Simulation summary

MnSnGeO6 (P42nm)
functional: r²SCAN+U
site moments (Mn): 2.64 μB

thallium cerium bromide Tl₅Ce₂Br₁₂ (C2/m)
functional: r²SCAN+U
site moments (Ce): 1.01 μB

nickel vanadium sulfide NiV₃S₆ (P-1)
functional: r2SCAN
site moments (Ni): -1.17 μB

Zn2Mn(PO4)2 (P-1)
functional: r²SCAN+U
site moments (Mn): 4.16 μB

lithium uranium tin sulfide LiUSnS₄ (Imma)
functional: r²SCAN+rVV10
site moments (U): 1.68 μB

Co₄RhIr intermetallic (Immm)
functional: r2SCAN
site moments (Co): 2.10 μB
site moments (Rh): 0.85 μB
site moments (Ir): 0.78 μB

ZrCrAs (P-62m)
functional: r2SCAN
site moments (Zr): -0.31 μB
site moments (Cr): 2.81 μB

CePtCd (P-62m)
functional: r2SCAN
site moments (Ce): 1.00 μB

Ba2CaPdO6 (Fm-3m)
functional: r2SCAN
site moments (Pd): 0.50 μB
site moments (O): 0.21 μB

Hf3MnNi12 (P4/mmm)
functional: r2SCAN
site moments (Mn): 3.72 μB

VMnFeIr intermetallic (F-43m)
functional: r2SCAN
site moments (V): -0.83 μB
site moments (Mn): 3.47 μB
site moments (Fe): 2.26 μB
site moments (Ir): 0.34 μB

KCaPu2Br8 (P2/m)
functional: r²SCAN+U
site moments (Pu): 5.22 μB

potassium silver vanadium chloride KAg₂VCl₆ (R3)
functional: r²SCAN+U+rVV10
site moments (V): 1.76 μB

CrB-type LaGa
functional: r2SCAN
site moments (La): 0.03 μB

barium nickel titanium sulfide BaNiTiS₃ (Cmcm)
functional: r2SCAN
site moments (Ni): -0.13 μB
site moments (Ti): 0.21 μB

sodium yttrium plutonium selenide Na₃YPu₂Se₆ (C2/m)
functional: r²SCAN+rVV10
site moments (Pu): 4.81 μB

Fe₂Co intermetallic (Cmcm)
functional: r2SCAN
site moments (Co): 1.94 μB

MnPt₉Sn₂ intermetallic (P4/mmm)
functional: r2SCAN
site moments (Mn): 4.16 μB

silver copper fluoride AgCuF₄ (C2/c)
functional: r²SCAN+U
site moments (Ag): 0.56 μB
site moments (Cu): -0.76 μB

FeNi₉Pt₂ intermetallic (P4/mmm)
functional: r2SCAN
site moments (Fe): 3.16 μB
site moments (Pt): 0.31 μB

barium cadmium plutonium sulfide Ba₂CdPuS₅ (Cmc2₁)
functional: r²SCAN+rVV10
site moments (Pu): 4.03 μB

Ti₂MnGa intermetallic (P4/mmm)
functional: r2SCAN
site moments (Ti): -0.85 μB
site moments (Mn): 3.56 μB

TiFe3Rh4 (P4/mmm)
functional: r2SCAN
site moments (Ti): -0.12 μB
site moments (Rh): 0.85 μB

VMn₃Ir₁₂ intermetallic (P4/mmm)
functional: r2SCAN
site moments (V): 0.18 μB

rubidium bismuth protactinium sulfide Rb₂Bi₂PaS₆ (C2/m)
functional: r²SCAN+rVV10
site moments (Pa): 0.93 μB

RhPd₈Cu₂ intermetallic (C2/m)
functional: r2SCAN
site moments (Rh): 0.82 μB
site moments (Cu): 0.05 μB

manganese vanadium oxide MnV₃O₈ (Cm)
functional: r²SCAN+U
site moments (Mn): 3.47 μB

silver ruthenium fluoride Ag₃RuF₆ (P2₁/c)
functional: r2SCAN
site moments (Ru): 0.64 μB

CrO(PO4) (P4/n)
functional: r²SCAN+U+rVV10
site moments (Cr): 0.83 μB

thallium zinc vanadium fluoride Tl₂ZnVF₆ (Fm-3m)
functional: r²SCAN+U
site moments (V): 2.30 μB

francium cobalt manganese sulfide Fr₂CoMnS₄ (Fddd)
functional: r²SCAN+rVV10
site moments (Co): 2.39 μB
site moments (Mn): -3.11 μB
site moments (S): 0.15 μB

potassium cadmium uranium sulfide K₂CdUS₄ (P2/m)
functional: r²SCAN+rVV10
site moments (U): 1.91 μB